Computed values

[r2SCAN] La12CoNi6 [Im-3]: volume of the conventional unit cell (Z = 2) = 1026 Å³
[r2SCAN] CsAuCl6 [R-3]: unit cell volume (hexagonal axes, 24 atoms) = 704.0 Å³